Calculated properties

Q: What does PBEsol give for In2ScN3 (Cmc21)?
A: The cell volume V is 360.9 Å³ and the number of formula units Z is 4.

Task: estimate the r²SCAN result for MgIn2Se4 (Fd-3m).
Answer: cell volume V (56 atoms) 1457 Å³

Task: estimate the OFR2 result for K2PdS2 (Cmc21).
Answer: cell volume V (Z = 4) 484.7 Å³

Task: estimate the SevenNet-l3i5 (machine-learned potential) result for NiIr2Cu3 (Pmmm).
Answer: cell volume V 77.19 Å³ and number of atoms in the cell 6

Task: estimate the PET-OMat-S (machine-learned potential) result for BaSbZn2 (P4mm).
Answer: cell volume V (4 atoms) 119.0 Å³

Q: What does PBEsol give for C3Si2Ti (I-4m2)?
A: The cell volume V is 134.3 Å³ and the number of formula units Z is 2.

Q: What does HSEsol give for cubic BAs (F-43m)?
A: The cell volume V is 107.0 Å³ and the number of formula units Z is 4.

Task: estimate the r2SCAN+U result for LiMgVF6 (P42nm).
Answer: cell volume V (18 atoms) 194.0 Å³ and volume per atom 10.78 Å³

Q: What does PBEsol+D3(BJ) give for CuSe (R3m)?
A: The cell volume V (hexagonal axes, Z = 9) is 340.1 Å³.

Task: estimate the r²SCAN result for defect chalcopyrite CdGa2S4 (I-4).
Answer: cell volume V 319.9 Å³ and number of atoms in the cell 14

Q: What does r2SCAN+rVV10 give for CuSe2Br6 (P-1)?
A: The cell volume V is 262.5 Å³ and the number of atoms in the cell is 9.

Q: What does r²SCAN give for BiNb3O9 (P21/m)?
A: The cell volume V is 334.4 Å³ and the number of formula units Z is 2.

Q: What does r²SCAN give for Al8Cu4Zr (I4/mmm)?
A: The cell volume V (Z = 2) is 386.4 Å³.

Q: What does r2SCAN+rVV10 give for BaRaS4Si (Pnma)?
A: The cell volume V is 740.3 Å³ and the number of formula units Z is 4.

Task: estimate the r²SCAN result for GaO5ScSi (C2/m).
Answer: cell volume V 416.6 Å³, number of formula units Z 4 and volume per atom 13.02 Å³

Task: estimate the PBEsol result for Ag2CdSnS2Se2 (C2).
Answer: cell volume V (Z = 2) 406.0 Å³

Task: estimate the r²SCAN result for AgAs2Na5 (R-3m).
Answer: cell volume V (hexagonal axes) 561.7 Å³, number of formula units Z 3 and volume per atom 23.41 Å³

Task: estimate the r2SCAN+rVV10 result for WZ InP.
Answer: cell volume V 101.9 Å³ and number of formula units Z 2

Q: What does PBE give for CoFeMnNi9 (P4mm)?
A: The cell volume V (Z = 1) is 133.9 Å³.

Q: What does r²SCAN give for AsCuHf2 (P21/m)?
A: The cell volume V is 139.0 Å³ and the number of atoms in the cell is 8.

Q: What does PBEsol give for AuO2Pd (R-3m)?
A: The cell volume V (hexagonal axes) is 169.3 Å³ and the number of atoms in the cell is 12.

Q: What does r²SCAN give for SiSn (Fm-3m)?
A: The cell volume V is 177.3 Å³, the number of formula units Z is 4 and the volume per atom is 22.16 Å³.

Task: estimate the LDA result for Ag3Zr (Pm-3m).
Answer: cell volume V (4 atoms) 71.01 Å³

Q: What does r²SCAN give for Al4Co5Cu (P4/mmm)?
A: The cell volume V is 111.6 Å³ and the number of formula units Z is 1.